First-principles data

According to VASP (PBE+U), the Sr defect in Ga₁₈In₁₈N₃₆ (layer thickness 10 nm) has an Et − Ev of 0.7751 eV, a log10 of the SRH recombination lifetime of -8.89 s and a log₁₀ η_int at 10 A/cm² of -1.84 %.
According to HSE06 with charge correction, and PBE+U band edges corrected to HSE06, the Sb dopant in GaN has an Et − Ev of 1.188 eV and an emitted photon energy hν of 1.77 eV.
At the HSE06 with charge correction, with the valence edge from PBE+U shifted to HSE06 level, the Ca defect in Ga₁₉In₁₇N₃₆ (layer thickness 30 nm) shows an Et − Ev of 0.5151 eV.
According to VASP (PBE+U), the Be dopant in Al₁₀Ga₂₆N₃₆ has an Et − Ev of 0.6793 eV, a base-10 logarithm of the hole capture coefficient of -4.35 cm³/s, a temperature position of the DLTS peak of 264 K and an emitted photon energy hν of 2.12 eV.